Calculated properties

Crystal & Space group & Theory & Volume of the unit cell (Z = 4) [Å³] & Volume per atom [Å³] \\
\hline
Rh-Zn-Ga compound RhZn2Ga & Cmme, orthorhombic & r2SCAN+rVV10 & 217.3 & 13.58 \\